[DFT (r2SCAN)] Hg2Mn2STe3 (Pmmm, orthorhombic): density of states within about 0.2 eV of the Fermi level = 0.287 states/eV per atom, spin polarisation near the Fermi level = 32.89 %, largest spin moment on one atom = 4.510 μB
[DFT-PBEsol] Cd5PbS3Se3 (P3m1, trigonal): hole mass (harmonic mean over directions) = 0.389 m_e
[r2SCAN+U] NiMnV4O12 (C2, monoclinic): hole mass (at 15° from c) = 17 m_e, hole mass (along b) = 32 m_e, hole mass (at 15° from the normal to the bc plane) = 44 m_e
[DFT (r2SCAN)] Ba2CaSbO6 (R-3, rhombohedral): states at Fermi level with spin-orbit coupling = 0.54 per eV per atom
[DFT (r2SCAN)] LiCa2Pt4Si3 (P-4m2, tetragonal): states at Fermi level with spin-orbit coupling = 0.52 per eV per atom, cohesive energy with spin-orbit coupling = 5.02 eV/atom
[DFT (r2SCAN)] Ti5VRu6 (Immm): mean interband ε2 from 800 to 2500 nm = 24
[DFT (r2SCAN)] LaPd2Si3 (I4/mmm, tetragonal): width of hyperbolic range = 0.00 eV, mean interband ε2 from 800 to 2500 nm = 31
[optPBE-vdW] GaCl (C2/m, monoclinic), [100]–[010] shear strain: +2.4% (remark: without LO-TO splitting): top optical phonon = 298 cm⁻¹